First-principles data

r2SCAN predicts that LaMg14Ni (Amm2) has a La 5d partial density of states at the Fermi level per eV per La atom of 1.56, a La 4f partial density of states at the Fermi level per eV per La atom of 0.075 and a Ni 3d partial density of states at the Fermi level per eV per Ni atom of 0.47.
r2SCAN+rVV10 predicts that Y4Te7 (P-42m) has an Y 4d partial density of states at the Fermi level per eV per Y atom of 0.17, a Te 5s partial density of states at the Fermi level per eV per Te atom of 0.006 and a Te 5p partial density of states at the Fermi level per eV per Te atom of 0.094.